crystal  method  remark  energy of formation (E_form) [eV/atom]
amorphous 22.7Al₂O₃-43.8SiO₂-20.3Y₂O₃-13.3Ta₂O₅ (mol%)  DFT-r2SCAN  a learned potential made the glass  -3.219
amorphous 85.1SiO₂-14.9La₂O₃ (mol%)  DFT-r2SCAN  a learned potential made the glass  -3.131
amorphous Ge31As14Si14Se32.8S8.2  r2SCAN+D3  a learned potential made the glass  -0.144
amorphous Si₀.₅Al₀.₂₆Y₀.₂₄O₁.₀₄₅N₀.₄₇  DFT-r2SCAN  a learned potential made the glass  -2.560